Computed values

With r²SCAN, we obtain for Sn2Ga3NiLa3 (space group P-62m, no. 189) a bare Drude plasma energy of 2.97 eV, a smallest principal value of unscreened ħω_p of 2.91 eV, a lowest plasmon energy ħω_pl of 13.00 eV, an αs (opaque sample) of 45 %, a T_vis of a 10 nm film of 22 % and a hyperbolic bandwidth of 0.00 eV.
Calculations on Au3FeTi8 (space group P4/mmm, no. 123) with r²SCAN yield a real permittivity ε′ at 633 nm of 0.06 and an absorptive part ε2 of the complex permittivity for 633 nm light of 31.
With r²SCAN+rVV10, we obtain for amorphous In2O3–SiO2 (66.7 mol% In2O3, 33.3 mol% SiO2) (remark: a learned potential made the glass) a material density of 5.973 g cm⁻³, a Young modulus of 93.525 GPa, a mean number of nearest neighbours around a cation of 5.280, a bond length averaged over all bonds of 2.072 Å and a formation energy per atom of -2.039 eV/atom.
Calculations on the (111) surface of Nb11W5 (space group Pm-3m) with r²SCAN yield a surface energy γ of 2.90 J m⁻².
Calculations on Al3Cu4Mg2 (space group Cmce, no. 64) with r²SCAN yield a ħω_p of 5.55 eV, an RMS Fermi velocity of 7.37 ×10⁵ m/s, an electrical resistivity times electron MFP of 12.7 ×10⁻¹⁶ Ω m², a minimum unscreened plasma frequency of 4.94 eV, a highest plasma frequency ωp in any direction of 6.36 eV and a product of bulk resistivity and mean free path (ρ0λ) along the optimal axis of 10.2 ×10⁻¹⁶ Ω m².
Calculations on niobium gallium carbide (space group R3m, no. 160) with r²SCAN yield a 4d-projected electron count per Nb site in the occupied bands of 4.1, a centre of gravity of the occupied Nb 4d states with respect to the Fermi energy of -3.22 eV, a 4s-projected electron count per Ga site in the occupied bands of 1.1, a centre of gravity of the occupied Ga 4s states with respect to the Fermi energy of -6.43 eV, a 4p-projected electron count per Ga site in the occupied bands of 2.1 and a centre of gravity of the occupied Ga 4p states with respect to the Fermi energy of -2.98 eV.
With r²SCAN, we obtain for Ag3KSe2 (space group C2/m, no. 12) a bulk modulus divided by modulus of rigidity of 2.91, a longitudinal elastic wave velocity (vl) of 2.84 km/s, a speed of sound (transverse waves) of 1.38 km/s, an average elastic wave velocity vm of 1.55 km/s, a Debye temperature θD of 160 K and a minimum lattice thermal conductivity of 0.37 W/m-K.
With r²SCAN, we obtain for YBO2Te (space group Cmc21, no. 36) (T = 300 K) a median phonon group velocity (heat-carrying modes, minimum-κ direction) of 1.9 km/s.
Calculations on C14H15N3O4S (space group P-1, no. 2) with r²SCAN+rVV10 yield an E_hull of 277 meV per atom, an atomisation energy per atom of 4.83 eV/atom and a D_calc of 1.56 g cm⁻³.
With r²SCAN with HSE06 band edges, we obtain for Si on V's site in Zn4V2O9 (space group P21) (site 2a at 0.36 0.19 0.52) a number of singly occupied orbitals in the 0 charge state of 1 and a number of singly occupied orbitals in the -1 charge state of 0.00.
Calculations on ScZrZn4 (space group Immm) with r²SCAN yield an average Bader volume of Sc of 11.8 Å^3, an average Bader volume of Zr of 16.1 Å^3 and an average Bader volume of Zn of 18.6 Å^3.
With r²SCAN+rVV10, we obtain for I4/mmm Ba3In2O6(001) on Fm-3m PbS(100) an ideal work of separation (W_sep) of 1.01 J m⁻², a shortest distance across the interface of 2.57 Å and an interfacial dipole of -1.72 eV.
With a dielectric-dependent hybrid + spin-orbit coupling, we obtain for the Ba0.5Sr0.5TiO3/KTa0.25Sb0.75O3 interface, strained to Ba0.5Sr0.5TiO3 (001) a valence band step from KTa0.25Sb0.75O3 to Ba0.5Sr0.5TiO3 of 0.796 eV, a calculated band gap of Ba0.5Sr0.5TiO3 of 3.286 eV and a calculated band gap of KTa0.25Sb0.75O3 of 3.285 eV.
With r²SCAN+rVV10, we obtain for Tb2BaS4 (space group Pnma, no. 62) (T = 600 K) a 100 × F_cubic/F_harmonic at classical thermal displacements of 25, a four-phonon percentage of the total scattering rate of heat-carrying phonons of 8 and a percentage of lattice thermal conductivity from wave-like tunnelling of 13.
Calculations on Y7Ga3N2 (space group Cmmm) with r²SCAN yield an ε″ (interband, 0.5 eV) of 26, an ε″ (interband, 0.75 eV) of 17, an ε″ (interband, 1 eV) of 15, an ε″ (interband, 1.25 eV) of 22, an ε″ (interband, 1.5 eV) of 24 and an ε″ (interband, 2 eV) of 21.
Calculations on RuGdO4 (001) (space group P21/c, no. 14) (3.6 Å slab) with r²SCAN (remark: not the ground state; doubtful: it includes the strain energy of another functional's geometry) yield a surface energy γ of 1.04 J m⁻².
With r²SCAN+U, we obtain for CsCoS2O8 (space group P-1, no. 2) a bulk modulus divided by modulus of rigidity of 1.40, a longitudinal elastic wave velocity (vl) of 4.09 km/s, a speed of sound (transverse waves) of 2.48 km/s, an average elastic wave velocity vm of 2.74 km/s, a Debye temperature θD of 329 K and a minimum lattice thermal conductivity of 0.82 W/m-K.
Calculations on MgRbP (space group P4/nmm, no. 129) with r²SCAN+rVV10 yield a calculated minimum direct band gap of 2.20 eV.
With r²SCAN, we obtain for 3R-calcium digermanide (space group R-3m, no. 166) a dimensionless electron–phonon coupling (EPC) strength λ of 0.12, a Σλ_ν/λ for the three lowest phonon branches (ν = 1–3) of 62 %, a SC transition temperature (Tc) of 0.00 K, a Tc (anisotropic) of 0.00 K, a γ (with electron-phonon mass enhancement) of 1.3 mJ/(K² mol of formula units) and an electronic density of states N(EF) for both spin directions of 0.16 per eV per atom.
With r²SCAN+rVV10, we obtain for the (010) surface of orthorhombic LaTiO3 (space group Pnma) a surface energy γ of 1.60 J m⁻².
Calculations on wurtzite-stannite copper zinc silicon selenide (T = 300 K) with r²SCAN yield a phonon thermal conductivity of 4.9 W/m-K, a κL (isotopically pure) of 4.9 W/m-K, a phonon thermal conductivity for a grain size of 100 nm of 2.1 W/m-K, a lattice thermal diffusivity αL of 2.7 mm²/s, a CV per unit volume of 1.82 MJ/(m³ K) and an anharmonic phonon linewidth as a percentage of phonon frequency (weighted by heat capacity) of 2.1.
Calculations on Gd3AlO (space group P-4m2) with GGA-PBEsol yield an a of 4.726 Å, a unit-cell parameter c of 4.728 Å, a D_calc of 8.094 g cm⁻³, an average nearest-neighbor distance of 2.558 Å, a d_min(Al–first shell) of 3.338 Å and a maximum distance from Al to its first-shell neighbors of 3.348 Å.
With r²SCAN with HSE06 band edges, we obtain for Ru3Ti deposited on HfO2 (remark: a learned potential made the glass; doubtful) a Schottky barrier Φp of 3.772 eV.
With r²SCAN+rVV10 with HSE06 band edges, we obtain for Li in an interstitial position in V2O9Se2 (space group P21/c, no. 14) (remark: further charges may be stable) a full width at half maximum of the emission band at room temperature for hole capture at charge 0 of 0.55 eV.